Task: estimate the PET-OMAD-S (machine-learned potential) result for tetragonal Tl5GaBi6 in I4/mmm, No. 139.
Answer: cell volume V (24 atoms) 690.3 Å³